beta-strontium hafnium sulfide was studied in DFT-r2SCAN, where its total spin moment equals 0.00 μB/formula unit.
Within HSE06+D3, Sc<sub>2</sub>ZnSe<sub>4</sub> [Fd-3m, No. 227] is found to have a net moment of 0.00 μB/formula unit.
Within DFT-r2SCAN, IrK<sub>2</sub>H<sub>6</sub> [Fm-3m, No. 225] is found to have a magnetic moment of 1.00 μB/formula unit.
VHf [P-6m2, No. 187] was studied in rVV10 (remark: another spin order may be lower), where its magnetic moment per formula unit equals 1.10 μB.
AsS<sub>3</sub> [C2, No. 5] was studied in r2SCAN+rVV10, where its magnetic moment equals 0.00 μB per formula unit.
Within r2SCAN+U, Li2CoO2 [I41/acd] is found to have a magnetic moment of 0.00 μB/formula unit.
Within r2SCAN+D4, ammonia [P2<sub>1</sub>2<sub>1</sub>2<sub>1</sub>, No. 19] is found to have a net moment per formula unit of 0.00 μB.
Within r2SCAN+rVV10, Ti2SbSe2 [R-3m] is found to have a total spin moment of 0.00 μB per formula unit.
Ga<sub>33</sub>Co<sub>34</sub>Lu<sub>3</sub> [P4/m, No. 83] was studied in DFT-r2SCAN (remark: the magnetic order is undecided), where its total spin moment per formula unit equals 0.00 μB.
TiIn<sub>2</sub>F<sub>6</sub> [P-3m1, No. 164] was studied in DFT-r2SCAN, where its net magnetic moment equals 0.00 μB/formula unit.
Within PBEsol+U, ReNCl [P4/nmm, No. 129] is found to have a total spin moment per formula unit of 0.39 μB.
PtVTe<sub>4</sub> [P2/m, No. 10] was studied in PBE+D3(BJ) (remark: other calculations of this phase find no net moment), where its total spin moment equals 1.62 μB per formula unit.
Within DFT-r2SCAN, MgZn2-type Os<sub>2</sub>Gd is found to have a total moment μ<sub>tot</sub> of 6.65 μB per formula unit.
Tc<sub>3</sub>Mo<sub>3</sub>CaGe<sub>6</sub> [P6mm, No. 183] was studied in DFT-r2SCAN (remark: the magnetic order is undecided), where its total moment μ<sub>tot</sub> equals 2.21 μB per formula unit.
Within PBE+U, CoZn2Se2O9 [P21/m] (remark: another spin order may be lower) is found to have a total spin moment of 3.00 μB per formula unit.
Within DFT-r2SCAN, Zn<sub>2</sub>Mg<sub>3</sub>O<sub>5</sub> [I4/mmm, No. 139] is found to have a magnetic moment of 0.00 μB per formula unit.
Within r2SCAN+rVV10, vanadium(III) oxychloride [Pmmn, No. 59] (remark: other calculations of this phase find no net moment) is found to have a total spin moment of 2.00 μB/formula unit.
TiTaOs2 [Fm-3m] was studied in DFT-r2SCAN, where its net magnetic moment per f.u. equals 0.00 Bohr magnetons.
Within DFT-r2SCAN, Ni<sub>3</sub>CdO<sub>4</sub> [Pm-3m, No. 221] (remark: doubtful; another spin order may be lower) is found to have a magnetic moment per formula unit of 6.00 μB.
Within DFT-PBEsol, Ga<sub>4</sub>Zr<sub>10</sub>Sc<sub>2</sub>C<sub>7</sub>Br [R-3m, No. 166] is found to have a magnetic moment of 0.00 μB/formula unit.
Within r2SCAN+D4, triclinic SiCH6Br2 [P-1, triclinic] is found to have a total spin moment of 0.00 μB per formula unit.
Within DFT-r2SCAN, IrPt20Cu7Au4 [P4/mmm] is found to have a total spin moment of 0.00 μB/formula unit.
Within r2SCAN+rVV10, CaGeAs [P21/m] is found to have a total spin moment per formula unit of 0.00 μB.
Within rev-vdW-DF2, Ga2ICl7 [C2] is found to have a net magnetic moment of 0.00 μB per formula unit.